| Crystal | Space group | Functional | Total magnetic moment per atom [Bohr magnetons per atom] |
|---|---|---|---|
| Na3BN2 | P42/mnm, no. 136 | r2SCAN+rVV10 | 0.00 |